DFT results

Ti<sub>2</sub>Se<sub>3</sub>S [Pm, monoclinic] by r²SCAN+rVV10 -> plasmonic figure of merit −ε′/ε″ at 633 nm 0.20, opaque-surface solar absorptance α<sub>sol</sub> 58 %, T<sub>lum</sub> (film thickness 10 nm) 51 %, hyperbolic window width 0.00 eV, mean ε2 over 800–2500 nm (interband only, no Drude term) 14
SrLaAl [P63/mmc] by DFT (r2SCAN) -> plasmonic figure of merit −ε′/ε″ at 633 nm 0.24, opaque-surface solar absorptance α<sub>sol</sub> 44 %, T<sub>lum</sub> (film thickness 10 nm) 29 %, hyperbolic window width 0.00 eV, mean ε2 over 800–2500 nm (interband only, no Drude term) 33
AgSbTeSe [Cm, monoclinic] by r²SCAN+rVV10 -> plasmonic figure of merit −ε′/ε″ at 633 nm 0.46, opaque-surface solar absorptance α<sub>sol</sub> 44 %, hyperbolic window width 0.74 eV, mean ε2 over 800–2500 nm (interband only, no Drude term) 40
SmMgGa [P-62m, hexagonal] by DFT (r2SCAN) -> plasmonic figure of merit −ε′/ε″ at 633 nm 0.06, opaque-surface solar absorptance α<sub>sol</sub> 41 %, T<sub>lum</sub> (film thickness 10 nm) 19 %, hyperbolic window width 0.00 eV, mean ε2 over 800–2500 nm (interband only, no Drude term) 37